compound, space group, functional, result
monoclinic manganese(III) oxychloride (MnOCl), No. 11, r2SCAN+U+rVV10, layer thickness between outermost nuclei 5.18 Å; layer spacing in the crystal 7.78 Å; shortest contact between layers 3.59 Å
Y8C3N, R-3m, r2SCAN+rVV10, layer thickness between outermost nuclei 2.74 Å; layer strain when freed -0.8 %; layer spacing in the crystal 6.06 Å; shortest contact between layers 3.94 Å
orthorhombic C6H8BKN4, No. 36, r2SCAN+rVV10, layer thickness between outermost nuclei 7.99 Å; layer spacing in the crystal 8.42 Å; shortest contact between layers 2.65 Å
monoclinic NiP2S6, No. 5, r2SCAN+rVV10, layer thickness between outermost nuclei 3.06 Å; layer strain when freed 0.0 %; layer spacing in the crystal 6.33 Å; shortest contact between layers 3.70 Å
C3H3F3NNaO3S, Pnma, r2SCAN+rVV10, layer thickness between outermost nuclei 8.64 Å; layer strain when freed 0.0 %; layer spacing in the crystal 9.93 Å; shortest contact between layers 2.38 Å
monoclinic AuPS2, No. 6, r2SCAN+rVV10, layer thickness between outermost nuclei 2.96 Å; layer spacing in the crystal 4.92 Å; shortest contact between layers 3.39 Å
SrCaN, P3m1, r2SCAN+rVV10, layer thickness between outermost nuclei 2.62 Å; layer strain when freed 0.4 %; layer spacing in the crystal 6.70 Å; shortest contact between layers 4.61 Å